1. Nb10Ga6C (P-31m): r2SCAN isochoric heat capacity (50 K) 85 J/(mol K), isochoric heat capacity (100 K) 233 J/(mol K), isochoric heat capacity (200 K) 350 J/(mol K), isochoric heat capacity (298 K) 386 J/(mol K), isochoric heat capacity (600 K) 413 J/(mol K), isochoric heat capacity (1000 K) 420 J/(mol K)